Computed values

formula; symmetry; system; functional; remark; result; experimental value
sodium scandium uranium sulfide Na3ScU2S6; C2/m; -; DFT-r2SCAN; -; energy of formation -1.83 eV per atom; -
CaAg2V4O12; P4/nbm; -; r2SCANh; -; net moment 0.00 μB per atom; -
NiSi(BO3)2; R-3; 600 K; r2SCAN+U; -; "lattice thermal conductivity (a) 12 W/(m K); lattice thermal conductivity (b) 12 W/(m K); lattice thermal conductivity (c) 8.6 W/(m K)"; -
La4Sb3S; R-3m; -; r2SCAN+rVV10; -; "density 6.13 g/cm³; energy above competing phases 26 meV/atom; cohesive energy 5.28 eV/atom; states at Fermi level 0.30 per eV per atom"; -
cesium platinum vanadium sulfide Cs2PtVS4; Fddd; -; r2SCAN+rVV10 shifted to the HSE06 gap; -; "refractive index at long wavelengths 2.83; electronic permittivity 8.03; refractive index at 589 nm 2.71; birefringence at long wavelengths 0.530; birefringence at 589 nm 0.962; onset of direct absorption at 1 per μm 1.00 eV"; -
lanthanum zirconium niobium oxide LaZrNbO6; P-31c; -; DFT-r2SCAN; -; "elastic constant C33 147.4 GPa; elastic constant C44 54.51 GPa; Poisson's ratio (Hill average) 0.324; longitudinal speed of sound in a polycrystal 6.322 km/s; transverse speed of sound in a polycrystal 3.224 km/s; elastic Debye temperature 442.0 K"; -
lanthanum yttrium telluride LaYTe3; Cmcm; -; r2SCAN+rVV10; -; "rms displacement at 298 K (Te, a) 0.100 Å; rms displacement at 298 K (Te, b) 0.107 Å; rms displacement at 298 K (Te, c) 0.115 Å"; -
barium beryllium phosphide BaBe2P2; I4/mmm; -; r2SCAN+rVV10; -; lattice thermal conductivity in its best direction at 300 K by the Boltzmann equation in r2SCAN 10.19 W/(m K); -
Ti-Ru compound Ti4Ru; R-3m; -; DFT-r2SCAN; -; resistivity times mean free path along worst axis 16.3 ×10⁻¹⁶ Ω m²; -
K2MgSiSe4; I-42m; -; r2SCAN+rVV10; -; mean electron mass 0.55 electron masses; -
scandium tungsten carbide Sc2WC3; Pbam; -; DFT-r2SCAN; -; "states at the Fermi level per eV per atom of its element (Sc 3d) 0.46; states at the Fermi level per eV per atom of its element (W 5d) 0.65; states at the Fermi level per eV per atom of its element (C 2p) 0.13"; -
GeSeS; P21/c; neutral Se vacancy, Se-rich; r2SCAN+rVV10; -; defect formation energy 1.86 eV; -
calcium metatantalate; P-31m; -; DFT-r2SCAN; -; net moment 0.00 μB per atom; -
Na5GeAs3; P2_1/c; -; DFT-r2SCAN; -; "field gradient Vzz (Ge) -3.44 ×10²¹ V/m²; field gradient's asymmetry (Ge) 0.85; quadrupole coupling size (Ge) 16.3 MHz; highest NQR line (Ge) 2.55 MHz"; -
barium cuprate; Cmcm; -; DFT-r2SCAN; -; "percent change of axes for 1 percent of volume (a) 0.60; percent change of axes for 1 percent of volume (b) 0.12; percent change of axes for 1 percent of volume (c) 0.29"; -
sodium terbium selenide NaTbSe2; R-3m; 300 K; r2SCAN+rVV10; -; "median free path (heat carriers) 20 nm; median speed (heat carriers) 1.7 km/s; median lifetime (heat carriers) 12 ps"; -
strontium magnesium fluoride; Cmc2_1; -; DFT-r2SCAN; -; "electron Frohlich coupling 5.37; electron polaron binding 238 meV; electron polaron mass 2.8 m_e; mean longitudinal polar phonon 41 meV"; -
Ca-Ag-Cu-Ni compound Ca2Ag2CuNi7; Pm; -; DFT-r2SCAN; -; energy of formation -0.01 eV per atom; -
La3Cu3Sb4; I-43d; -; DFT-r2SCAN; -; "gap slope with pressure 1.1 meV/GPa; calculated gap slope with log volume -0.08 eV; calculated least direct gap slope with log volume -0.41 eV; hydrostatic bulk modulus 73.8 GPa"; -
ThSe2Cl2; C2/m; -; rVV10; doubtful; hole mass (harmonic mean over directions) 1.010 m_e; -
KFe3(HPO4)2(H2PO4)F2; C2/c; -; r2SCAN+U; -; "largest spin moment within a sphere 3.45 μB; mean spin splitting in the top 1 eV of filled states 0.002 eV; mean spin splitting in the bottom 1 eV of empty states 0.008 eV; best other order less best altermagnet 0.3 meV per magnetic atom"; -
C8H9N5O2S; P-1; -; DFT-HSE06; -; calculated band gap 4.68 eV; -
scandium nickel rhodium boride Sc2NiRh5B2; P4/mbm; -; DFT-r2SCAN; -; "resistivity times mean free path along worst axis 30.2 ×10⁻¹⁶ Ω m²; spin polarisation of current 44 %"; -
zirconium iridium selenide Zr6IrSe2; P-62m; -; DFT-r2SCAN; -; "width of hyperbolic range 0.00 eV; mean interband ε2 from 800 to 2500 nm 47"; -
Fe-Rh-Ir compound FeRh2Ir; I4/mmm; -; DFT-r2SCAN; -; states at the Fermi level 0.55 per eV per atom; -
Mg2Zn2SiN4; Pbca; -; DFT-r2SCAN; -; volume 12.2 Å³ per atom; -
C8H20NiO4P2S4; P2_1/c; -; r2SCAN+rVV10; -; "mean Bader charge (Ni) 0.60 e; mean Bader charge (H) 0.04 e; mean Bader charge (C) 0.21 e; mean Bader charge (P) 2.83 e; mean Bader charge (O) -1.36 e; mean Bader charge (S) -0.81 e"; -
silver chromium diselenide; R3m; -; r2SCAN shifted to the HSE06 gap; -; "refractive index at long wavelengths 3.15; electronic permittivity 9.89; refractive index at 589 nm 4.12; birefringence at long wavelengths 0.018; birefringence at 589 nm 0.082; onset of direct absorption at 1 per μm 1.92 eV"; -
KIrSe2; R3m; -; DFT-HSE06; -; calculated band gap 1.92 eV; -
niobium tetrafluoride; I4/mmm; -; r2SCAN+rVV10; -; "density 4.29 g/cm³; energy above competing phases 21 meV/atom; cohesive energy 5.31 eV/atom"; density 4.01 g/cm³ (tetragonal, 298 K)
Mo-Pt compound MoPt; Amm2; -; DFT-r2SCAN; -; "interband ε2 (3 eV) 31; interband ε2 (5 eV) 11"; -
LaAs2P3; P21/m; -; DFT-r2SCAN; -; resistivity times mean free path along worst axis 913 ×10⁻¹⁶ Ω m²; -